First-principles data

| formula | symmetry | functional | result |
|---|---|---|---|
| Sr(NO3)2 | Pa-3, cubic | r2SCAN+rVV10 | volume of the conventional unit cell (36 atoms) 456.1 Å³ |
| hexagonal Y2O2S | P-3m1 | MACE-MPA-0 (machine-learned potential) | volume of the conventional unit cell (5 atoms) 83.56 Å³ |
| SrAu4Bi4 | I4/m, tetragonal | DFT (r2SCAN) | volume of the conventional unit cell 496.6 Å³; number of atoms in the cell 18 |
| simple cubic Bi | - | PET-OMAD-S (machine-learned potential) | volume of the conventional unit cell 33.34 Å³; number of atoms in the cell 1 |
| InAsS4 | I-4 | DFT (r2SCAN) | volume of the conventional unit cell (12 atoms) 317.5 Å³ |
| TiAlO3 | R3c, rhombohedral | SevenNet-l3i5 (machine-learned potential) | volume of the conventional unit cell (hexagonal axes) 292.0 Å³; number of formula units Z 6 |
| LaCo3B2 | Cmcm, orthorhombic | DFT (r2SCAN) | volume of the conventional unit cell 308.9 Å³; number of formula units Z 4; volume per atom 12.87 Å³ |
| Ag2Cr3NbS8 | C2 | DFT (r2SCAN) | volume of the conventional unit cell (Z = 2) 540.4 Å³ |
| ThCr2Si2-type SrCo2Si2 | I4/mmm, tetragonal | r2SCAN+rVV10 | volume of the conventional unit cell 162.9 Å³; number of formula units Z 2; volume per atom 16.29 Å³ |
| rhombohedral BiFeO3 | R3c | r2SCANh | volume of the conventional unit cell (hexagonal axes, 30 atoms) 372.6 Å³; volume per atom 12.42 Å³ |
| Ag2PbSeTe2 | Cmc21, orthorhombic | DFT (r2SCAN) | volume of the conventional unit cell 785.8 Å³; number of formula units Z 4; volume per atom 32.74 Å³ |
| Fe3CoP4O16 | Pm, monoclinic | PBE+U | volume of the conventional unit cell 285.1 Å³; number of atoms in the cell 24 |
| HgCd2S2Se | I-4m2, tetragonal | DFT-PBEsol | volume of the conventional unit cell (Z = 2) 313.9 Å³ |
| β1-K2UF6 | - | TPSSh | volume of the conventional unit cell (Z = 1) 141.7 Å³ |
| BC2N | Pmm2 | LAK | volume of the conventional unit cell (Z = 1) 23.84 Å³ |
| Sc2Si | P-62m | optB86b-vdW | volume of the conventional unit cell 178.7 Å³; number of formula units Z 3 |